We ran r2SCAN meta-GGA on Li8TiO6 in P63cm and found that its cell volume (30 atoms) is 283.0 Å³ and its volume per atom is 9.435 Å³.

We ran r2SCAN meta-GGA on HfB in #11 and found that its cell volume (4 atoms) is 51.62 Å³ and its volume per atom is 12.90 Å³.

We ran EAM (force field) on TiTa7 in P4/mmm and found that its cell volume (Z = 1) is 143.7 Å³ and its volume per atom is 17.96 Å³.

When Mg2NCl in #160 is calculated with r2SCAN meta-GGA, the cell volume (hexagonal axes, Z = 3) is 172.2 Å³.

When BiRuSe in P21/c is calculated with r2SCAN meta-GGA, the cell volume is 254.5 Å³, the number of formula units Z is 4 and the volume per atom is 21.21 Å³.

We ran AM05 on Zr2CN in #123 and found that its cell volume is 49.17 Å³ and its number of formula units Z is 1.

We ran PET-OMat-S (machine-learned potential) on Ag2Cu3Zn in #123 and found that its cell volume is 85.15 Å³ and its number of atoms in the cell is 6.

When GeO2 in #33 is calculated with r2SCAN+rVV10, the cell volume is 176.5 Å³ and the number of atoms in the cell is 12.

We ran r2SCAN+D3(BJ)+SOC on CdHgZn2Te4 in #111 and found that its cell volume is 249.2 Å³ and its number of formula units Z is 1.

When MgCd3STe3 in #6 is calculated with MACE-MPA-0 (machine-learned potential), the cell volume (8 atoms) is 266.7 Å³.

We ran PET-OMAD-S (machine-learned potential) on In3Al2GaP6 in #12 and found that its cell volume is 435.8 Å³ and its number of atoms in the cell is 24.

We ran RPBE on rock-salt HfC in #225 and found that its cell volume (Z = 4) is 102.4 Å³.

We ran r2SCAN meta-GGA on Hf3Si in #223 and found that its cell volume (Z = 2) is 154.4 Å³.

When CdC6 in #191 is calculated with PET-OMat-S (machine-learned potential), the cell volume is 131.4 Å³ and the number of formula units Z is 1.

We ran r2SCAN+U on double perovskite Sr2MnUO6 and found that its cell volume (20 atoms) is 285.4 Å³ and its volume per atom is 14.27 Å³.

When Cs3Ag3P2 in R-3m is calculated with r2SCAN meta-GGA, the cell volume (hexagonal axes) is 764.7 Å³, the number of formula units Z is 3 and the volume per atom is 31.86 Å³.

When Ir2GaAl in #123 is calculated with r2SCAN meta-GGA, the cell volume is 54.48 Å³ and the number of formula units Z is 1.

We ran r2SCAN meta-GGA on Y5Bi4Se in #87 and found that its cell volume is 601.9 Å³, its number of formula units Z is 2 and its volume per atom is 30.10 Å³.

We ran r2SCAN meta-GGA on TiPtIn in #194 and found that its cell volume is 104.0 Å³, its number of formula units Z is 2 and its volume per atom is 17.33 Å³.

When In2GaP2As in #5 is calculated with r2SCANh, the cell volume is 586.9 Å³ and the number of formula units Z is 4.

We ran PET-OMat-S (machine-learned potential) on SrAu2Ga2 in #129 and found that its cell volume is 222.5 Å³ and its number of formula units Z is 2.

We ran r2SCAN+rVV10 on C18H16O4S2 in #2 and found that its cell volume is 371.6 Å³, its number of formula units Z is 1 and its volume per atom is 9.290 Å³.

We ran r2SCAN meta-GGA on Hf5Be2C4 in #194 and found that its cell volume is 276.3 Å³ and its number of atoms in the cell is 22.

When HgN2 in #12 is calculated with DFT (PBEsol), the cell volume is 144.8 Å³, the number of formula units Z is 2 and the volume per atom is 24.13 Å³.

When SrCaTiZrO6 in #216 is calculated with DFT (PBE), the cell volume (40 atoms) is 524.9 Å³.

We ran BEEF-vdW on YAgGe in #186 and found that its cell volume (Z = 2) is 129.8 Å³.

When SrCaAg4S4 in #12 is calculated with HSE06 hybrid DFT, the cell volume is 433.7 Å³ and the number of formula units Z is 2.

When WGaAl2 in #139 is calculated with OFR2, the cell volume is 118.1 Å³ and the number of formula units Z is 2.

When Ag11V12O36 in C2 is calculated with r2SCAN+U, the cell volume (Z = 2) is 1712 Å³.

We ran r2SCAN+rVV10 on GdAgHg2Cd12S16 in #121 and found that its cell volume is 1622 Å³, its number of atoms in the cell is 64 and its volume per atom is 25.34 Å³.

We ran DFT (PBE) on ScTaO4 in #88 and found that its cell volume is 269.1 Å³, its number of atoms in the cell is 24 and its volume per atom is 11.21 Å³.

When ScPtP in P-6m2 is calculated with r2SCAN+SOC, the cell volume (Z = 1) is 50.75 Å³.